CuFeVS₄ (space group #112) by r2SCAN -> unit-cell volume 313.5 Å³, number of formula units Z 2
GaAlN2 (space group R3m) by PET-OMAD-S+D3(BJ) (machine-learned potential) -> unit-cell volume (hexagonal axes) 128.9 Å³, number of atoms in the cell 12
Ca2RuZn3 (space group R-3m) by TPSS -> unit-cell volume (hexagonal axes, 18 atoms) 332.7 Å³
Pt5Al2Ge (space group Pbam) by r2SCAN -> unit-cell volume 237.6 Å³, number of formula units Z 2, volume per atom 14.85 Å³
Sr16MnCr7Sb8O48 (space group I4/m) by r²SCAN+U -> unit-cell volume 1963 Å³, number of atoms in the cell 160
HfRuBr6 (space group P-31m) by PET-MAD-S 1.6+D3(BJ) (machine-learned potential) -> unit-cell volume 227.7 Å³, number of formula units Z 1, volume per atom 28.46 Å³
CoZnVO₄ (space group #91) by PBE+U -> unit-cell volume 306.3 Å³, number of formula units Z 4
Cd₂HgS₂Se (space group #44) by r²SCAN+D3(BJ) -> unit-cell volume (12 atoms) 315.5 Å³